Computed values

r²SCAN+rVV10 predicts that amorphous SiO2–B2O3–Al2O3 (67.5 mol% SiO2, 23.8 mol% B2O3, 8.6 mol% Al2O3) (remark: a learned potential made the glass; the cells have voids) has a S_vib(300 K) of 1.65 k_B per atom and an E_ZPE of 112 meV atom⁻¹.
r²SCAN+rVV10 gives BaSn3S6 [P21/m] a constant-volume heat capacity at 50 K of 76 J/(mol K), a constant-volume heat capacity at 100 K of 152 J/(mol K), a constant-volume heat capacity at 200 K of 214 J/(mol K), a constant-volume heat capacity at 298 K of 232 J/(mol K), a constant-volume heat capacity at 600 K of 245 J/(mol K) and a constant-volume heat capacity at 1000 K of 248 J/(mol K).
DFT-r2SCAN predicts that tetragonal CaIr2Ge2 [I4/mmm] has a vibrational entropy at 50 K of 16.0 J/(mol K), a vibrational entropy at 100 K of 54.5 J/(mol K), a vibrational entropy at 200 K of 120.5 J/(mol K), a vibrational entropy at 298 K of 166.0 J/(mol K), a vibrational entropy at 600 K of 250.5 J/(mol K) and a vibrational entropy at 1000 K of 313.5 J/(mol K).
DFT-r2SCAN predicts that SrPtAuAl2 [P4/nmm] has an E_hull of 41 meV atom⁻¹, a cohesive energy per atom of 4.50 eV per atom, a total DOS at the Fermi energy of 0.51 per eV per atom, a band value of the electronic specific heat coefficient of 6.00 mJ/(mol K²), a theoretical density of 8.63 g/cc and a formation enthalpy with spin-orbit coupling of -0.881 eV per atom.